{"compound": "beta-RuP4", "space_group": "P-1", "method": "DFT-PBE", "cell volume [Å³]": 236.7, "number of formula units Z": 3}
{"compound": "NbMgLiO4", "space_group": "P4122", "method": "DFT (r2SCAN)", "cell volume [Å³]": 312.2, "number of atoms in the cell": 28}
{"compound": "Pb3ZnS3Se", "space_group": "R3m", "method": "hybrid DFT (HSE06)", "cell volume (hexagonal axes, Z = 3) [Å³]": 586.7, "volume per atom [Å³]": 24.45}
{"compound": "Au3Nb2", "space_group": "I4/mmm", "method": "DFT (r2SCAN)", "cell volume [Å³]": 174.5, "number of formula units Z": 2}
{"compound": "Mg3LiKO4", "space_group": "Cm", "method": "DFT (r2SCAN)", "cell volume (18 atoms) [Å³]": 221.3, "volume per atom [Å³]": 12.29}
{"compound": "In4Pd5", "space_group": "P-3m1", "method": "DFT (r2SCAN)", "cell volume [Å³]": 154.7, "number of atoms in the cell": 9}
{"compound": "NbCuO3", "space_group": "P-1", "method": "DFT (r2SCAN)", "cell volume (10 atoms) [Å³]": 124.6}
{"compound": "As2Te3", "space_group": "C2/m", "method": "PET-MAD-S 1.6+D3(BJ) (machine-learned potential)", "cell volume [Å³]": 585.8, "number of atoms in the cell": 20}
{"compound": "Sc2InGaN4", "space_group": "P2/m", "method": "DFT-PBEsol", "cell volume [Å³]": 88.83, "number of atoms in the cell": 8}
{"compound": "Sn5GePb4", "space_group": "Imm2", "method": "PET-MAD-S 1.6 (machine-learned potential)", "cell volume [Å³]": 731.1, "number of formula units Z": 2, "volume per atom [Å³]": 36.56}
{"compound": "Al2Ru", "space_group": "I4/mmm", "method": "MACE-MPA-0 (machine-learned potential)", "cell volume (6 atoms) [Å³]": 82.72, "volume per atom [Å³]": 13.79}
{"compound": "ZnSe", "space_group": "R3m", "method": "DFT-PBEsol", "cell volume (hexagonal axes, Z = 15) [Å³]": 670.7, "volume per atom [Å³]": 22.36}